Crystal & Symmetry & Theory & Shortest distance between atoms in adjacent layers [Å] \\
\hline
chromium antimony trisulfide (CrSbS$_{3}$) & P2$_{1}$/m, No. 11 & r2SCAN+rVV10 & 3.71 \\